Within OFR2, Ta2WVS8 [P3m1, trigonal] (remark: doubtful) is found to have a net spin moment of 0.13 μB/atom.

CsKIrF6 [P312, trigonal] was studied in r2SCAN, where its net spin moment equals 0.11 μB/atom.

GdCo12B6 [R-3m] was studied in r2SCAN, where its net spin moment equals 0.13 μB/atom. In experiments on it, the saturation moment per atom is 0.0789 μB (SrNi12B6 type, 77 K).

a Fe13Si2(100) slab [C2/m, monoclinic] (11.3 Å thick film) was studied in WC, where its net spin moment equals 1.85 μB/atom.

Ba2CuZnO4 [P4/mmm, tetragonal] was studied in r2SCAN+U, where its net spin moment equals 0.00 μB/atom.

Within r2SCAN+U, elpasolite Rb2NaCrF6 is found to have a net spin moment of 0.30 μB/atom.

Within r2SCAN, MnZn8 [I4/mmm, tetragonal] is found to have a net spin moment of 0.00 μB/atom.

BaCe2FeS5 [I4/mcm, tetragonal] was studied in r2SCAN, where its net spin moment equals 0.67 μB/atom.

Pu4Sb2AsN2 [C2/m, monoclinic] was studied in r2SCAN, where its net spin moment equals 0.00 μB/atom.

GdYB8 [Cmmm] was studied in r2SCAN, where its net spin moment equals 0.00 μB/atom.

Within PBEsol+SOC, hcp cobalt [P63/mmc, hexagonal] (+3% shear, axes [1-100] and [0001]) is found to have a net spin moment of 1.58 μB/atom. Measurements on unstrained Co (P63/mmc) find a saturation moment per atom of 1.7 μB (bulk).

Within PBEsol, MnFe2Ni5 [Cmmm, orthorhombic] is found to have a net spin moment of 1.39 μB/atom.

CaMn(PO4)2 [C2/m, monoclinic] was studied in r2SCAN+U, where its net spin moment equals 0.00 μB/atom.

NaCa12BiSn4Te18 [P4/mmm, tetragonal] was studied in r2SCAN, where its net spin moment equals 0.00 μB/atom.

Within r2SCAN, Na3OsO5 [P3121, trigonal] is found to have a net spin moment of 0.00 μB/atom.

Within MGGAC, Fe4Pd3Ni [I4/mmm] is found to have a net spin moment of 1.74 μB/atom.

Within r2SCAN, Sc6O [Pnma, orthorhombic] is found to have a net spin moment of 0.00 μB/atom.

Within r2SCAN, Ta6Mn5Ir [Immm] is found to have a net spin moment of 0.00 μB/atom.

K2TlPuO6 [Fm-3m, cubic] was studied in r2SCAN, where its net spin moment equals 0.00 μB/atom.

Mn2NiIr9 [P4/mmm, tetragonal] was studied in r2SCAN, where its net spin moment equals 0.00 μB/atom.

Within optB88-vdW, Co2Fe3 [C2/m, monoclinic] ((001) plane strained biaxially by +2.4%, remaining dimensions unchanged) is found to have a net spin moment of 2.26 μB/atom.

Within r2SCAN, V3PdPt12 [P4/mmm] is found to have a net spin moment of 0.00 μB/atom.

Within r2SCAN+rVV10, neptunium trichloride [P63/m, hexagonal] is found to have a net spin moment of 0.00 μB/atom.

NiCr2ZrO6 [P-3m1, trigonal] was studied in r2SCAN+U (remark: the magnetic order is undecided), where its net spin moment equals 0.80 μB/atom.

SrCa2In2N4 [Pnnm, orthorhombic] was studied in r2SCAN, where its net spin moment equals 0.00 μB/atom.

Within r2SCAN+rVV10, Li2UGeTe4 [P2/m] is found to have a net spin moment of 0.00 μB/atom.

Within PBEsol, YCuZn4 [P-6m2, hexagonal] is found to have a net spin moment of 0.00 μB/atom.

BaZn2O3 [Cmc21, orthorhombic] was studied in r2SCANh, where its net spin moment equals 0.00 μB/atom.

TiPd6Ge6 [P6/mmm, hexagonal] was studied in HSE06, where its net spin moment equals 0.13 μB/atom.

Within PBEsol, Os2Co3Ge [P-3m1, trigonal] (remark: doubtful) is found to have a net spin moment of 0.19 μB/atom.

Ba2LaMoO6 [P21/c] was studied in r2SCAN+U, where its net spin moment equals 0.10 μB/atom.

Within r2SCAN, La6Zr21C26 [Fm-3m, cubic] is found to have a net spin moment of 0.00 μB/atom.